Simulation summary

With DFT (LDA), we obtain for HfTe₂ in P6₃mc, hexagonal a density of states N(E) averaged over approximately EF ± 0.2 eV of 0.280 states/eV per atom.
Calculations on Ti₁₀Al₃Sb₃ in Fmm2, orthorhombic (double counting: fixed, bands: pbesol, kelvin: 600) with PBEsol+DMFT at 600 K with a fixed double counting, paramagnetic yield a DMFT gap in the paramagnetic phase of 0.0 eV, a mass enhancement m*/m from DFT+DMFT of 1.25, an electronic specific heat coefficient γ per formula unit from dynamical mean-field theory of 33.6 mJ/(mol K²), a largest long-time local moment (z component, paramagnetic DMFT) of 0.23 Bohr magnetons and a largest single-axis instantaneous local moment from dynamical mean-field theory of 1.68 Bohr magnetons.
With DFT (r2SCAN), we obtain for RuRh₂Ge₄ in C2/m, monoclinic a second-order elastic constant C44 of 65.4 GPa, a second-order elastic constant C55 of 74.5 GPa, a second-order elastic constant C66 of 74.7 GPa, a second-order elastic constant C15 of -30.9 GPa, a second-order elastic constant C25 of -20.9 GPa and a second-order elastic constant C35 of 31.3 GPa.
With HSE06+SOC, we obtain for electrons in SrZnOTe in P63mc a thermopower S with 1e+18 carriers/cm³ at 600 K of -397 uV/K, a thermopower S with 1e+19 carriers/cm³ at 600 K of -210 uV/K and a thermopower S with 1e+20 carriers/cm³ at 600 K of -112 uV/K.
Calculations on a (111)-oriented BaCu₂O₃ surface in Cmmm, orthorhombic (terminated by O over Cu, from the bulk band edges) with hybrid DFT (HSE06) yield a surface electron affinity (EA) of 2.02 eV.
Calculations on Ir(111) on a HfS₂(0001) substrate with r2SCAN+rVV10 (remark: this method failed a lab check: work of separation) yield a work of separation per unit area of 1.11 J/m^2.
With hybrid DFT (HSE06), we obtain for Al replacing Be in BeZnGe₂As₄ in I4̄2m, tetragonal an E(+/0) - E_VBM of 0.45 eV and a donor ionization energy (+/0) of 0.01 eV.
With DFT (r2SCAN), we obtain for Sc₂CoNi₃Si₄ in P4̄m2, tetragonal an electric field gradient Vzz at Sc of 1.57 ×10²¹ V/m², an asymmetry parameter η of the Sc EFG tensor of 0.16, a modulus of the scandium nuclear quadrupole coupling e²Qq/h of 8.37 MHz, a position of the highest-frequency peak in the scandium NQR spectrum of 1.79 MHz, an electric field gradient Vzz at Co of -1.06 ×10²¹ V/m² and an asymmetry parameter η of the Co EFG tensor of 0.00.
With HSE06+SOC, we obtain for In₂GaAs₃ in I4̄m2, tetragonal an intrinsic a-axis conductivity per unit relaxation time (σa/τ) at T = 300 K of 5.9e-05 ×10¹⁸ per Ω m s, an intrinsic a-axis conductivity per unit relaxation time (σa/τ) at T = 600 K of 0.022 ×10¹⁸ per Ω m s, an intrinsic a-axis conductivity per unit relaxation time (σa/τ) at T = 900 K of 0.20 ×10¹⁸ per Ω m s, a σcc/τ at zero doping and T = 600 K of 0.019 ×10¹⁸ per Ω m s and a σcc/τ at zero doping and T = 900 K of 0.17 ×10¹⁸ per Ω m s.
With DFT (r2SCAN), we obtain for MoAs₂S in C2/m, monoclinic a modulus of the sulfur nuclear quadrupole coupling e²Qq/h of 7.33 MHz and a position of the highest-frequency peak in the sulfur NQR spectrum of 3.67 MHz.
With DFT (r2SCAN), we obtain for MgGa₁₂Al₇ in R3̄, rhombohedral an imaginary part of the dielectric constant due to interband transitions at 0.5 eV of 298, an imaginary part of the dielectric constant due to interband transitions at 0.75 eV of 197, an imaginary part of the dielectric constant due to interband transitions at 1 eV of 126, an imaginary part of the dielectric constant due to interband transitions at 1.25 eV of 80, an imaginary part of the dielectric constant due to interband transitions at 1.5 eV of 52 and an imaginary part of the dielectric constant due to interband transitions at 2 eV of 25.
Calculations on MnPd₄Au in Cmmm, orthorhombic with r2SCAN+SOC yield a magnetic anisotropy constant K of 0.31 MJ/m³ and a magnetic anisotropy energy (MAE) of 0.18 meV per magnetic atom.
Calculations on Ti₄MoRu₃ in P4/mmm, tetragonal with DFT (r2SCAN) yield a L* (CIELAB colour) of 81, a redness (a*) of 0.00, a CIELAB yellow-blue coordinate b* of 2 and a chroma (C*ab) of 3.
With DFT (LDA), we obtain for SnClI in Pnma (remark: doubtful) an orientationally averaged effective hole mass (harmonic average) of 0.616 mₑ.
With r2SCAN+U, we obtain for Sr2NiMoO6 in I4/m (at 600 K) a phonon frequency at which cumulative κ_lat reaches 50% of the total of 104 cm-1 and a phonon frequency at which cumulative κ_lat reaches 90% of the total of 371 cm-1.
Calculations on F replacing Se in WSeS in P6̄m2, hexagonal with hybrid DFT (HSE06) (remark: further charges may be stable) yield an E(+/0) - E_VBM of 1.03 eV and a donor ionization energy (+/0) of 0.15 eV.